DFT results

* Ca6N2Te3 (R-3c), temp. 600 K: r2SCAN+rVV10 phonon thermal conductivity along the a axis 1.2 W m⁻¹ K⁻¹, κ_L,b 1.2 W m⁻¹ K⁻¹, lattice thermal conductivity along the c axis 1.8 W m⁻¹ K⁻¹
* Ni2O8PtU (Cmmm): r2SCAN+U net spin moment 0.33 μB/atom
* As2Ga2NbTi (P4mm), fixed TiNbSi2As2 cell: DFT-r2SCAN bulk modulus B 162 GPa
* Chevrel-phase Mo6S8Y, 3d5/2 core orbital of molybdenum: DFT-HSE06 E_B referred to the Fermi level 226.20 eV